* ReMn$_5$Pt$_2$ intermetallic (P4/mmm, No. 123): r2SCAN+rVV10 (remark: another spin order may be lower) total magnetic moment per formula unit 7.11 μB
* TlOBr (Pmmn, No. 59): r2SCAN+rVV10 net magnetic moment 0.00 μB per formula unit
* Ba$_{15}$PbO$_4$F$_{24}$ (Cm, No. 8): PBE0 net moment 0.00 μB/formula unit
* strontium ferrate(VI) (I4$_1$/a, No. 88): r2SCAN+U+rVV10 magnetic moment per formula unit 0.00 μB
* Rh3CoGa2 (P2/m): HISS (remark: another spin order may be lower) net moment per formula unit 2.95 μB
* CaBeNF (I2$_1$2$_1$2$_1$, No. 24): r2SCANh net moment 0.00 μB/formula unit
* Pb2Ti4O9F2 (C2/m): r2SCAN+rVV10 total magnetic moment 0.00 μB/formula unit
* FeHgO (iron mercury oxide) (C2/m, No. 12): LDA+U (remark: another spin order may be lower) total magnetic moment per formula unit 3.55 μB
* Ni$_3$Pb$_2$S$_2$ (nickel lead sulfide) (R$\bar{3}$m, No. 166): r2SCAN meta-GGA total magnetic moment per formula unit 0.00 μB
* FeCoPt$_2$Ni$_4$ intermetallic (C222, No. 21): optB86b-vdW (remark: another spin order may be lower) total spin moment 7.83 μB/formula unit
* monoclinic CePd2Al3In5 (Cm, monoclinic): rVV10 (remark: another spin order may be lower) M$_{tot}$ per f.u. 1.04 Bohr magnetons
* NiPt intermetallic (R$\bar{3}$m, No. 166): r2SCAN meta-GGA total magnetic moment per formula unit 1.14 μB
* tetragonal silver(I) iodide: r2SCAN+D4 total spin moment 0.00 μB/formula unit
* CaFe$_3$V$_4$O$_{12}$ (calcium iron vanadium oxide) (C2/m, No. 12): r2SCAN meta-GGA (remark: another spin order may be lower) net moment per formula unit 4.16 μB
* tetragonal BaCuCrAs2 (I-4m2, tetragonal): r2SCAN+rVV10 magnetic moment 3.0 μB per formula unit
* HfZr$_2$VTe$_8$ (hafnium zirconium vanadium telluride) (P2/m, No. 10): TM (remark: another spin order may be lower) net moment 1.39 μB/formula unit
* KBF$_2$(OH)$_2$ (Fdd2, No. 43): r2SCAN+rVV10 net moment per formula unit 0.00 μB
* Li$_2$Mn$_5$Ga$_5$ intermetallic (P$\bar{3}$m1, No. 164): r2SCAN meta-GGA net magnetic moment 0.00 μB per formula unit
* GeSiB$_7$As$_7$ (Pmm2, No. 25): HSE06 hybrid DFT total spin moment per formula unit 0.00 μB
* CoPt$_2$ intermetallic (C2/m, No. 12): HSE06 hybrid DFT magnetic moment 2.94 μB per formula unit
* bismuth arsenide (R3m, No. 160): r2SCAN+rVV10 magnetic moment 0.00 μB/formula unit
* Na$_3$Sc$_3$RuO$_8$ (sodium scandium ruthenium oxide) (R$\bar{3}$m, No. 166): r2SCAN meta-GGA net magnetic moment 0.00 μB/formula unit
* MnIrPt$_6$ intermetallic (I4/mmm, No. 139): DFT (PBEsol) magnetic moment 0.00 μB/formula unit
* SrCoF$_4$ (strontium cobalt fluoride) (Cmcm, No. 63): HSE06 hybrid DFT (remark: another spin order may be lower) magnetic moment 3.0 μB per formula unit